Simulation summary

Q: What does DFT (r2SCAN) give for monoclinic Mo4WCu5Sr10O30 (C2/m, no. 12)?
A: The electron density of states mass is 5.2 m_e, the effective density of conduction states at 300 K is 3e+20 per cm³, the distance to the next conduction band of its spin is 0.02 eV, the hole mass is 1.7 m_e, the hole density of states mass is 5.7 m_e and the effective density of valence states at 300 K is 3.4e+20 per cm³.

Task: estimate the DFT (r2SCAN) result for triclinic LaH6P3O6(001) (P-1, no. 2) (top layer H2P, then O, from the bulk band edges).
Answer: surface electron affinity 1.37 eV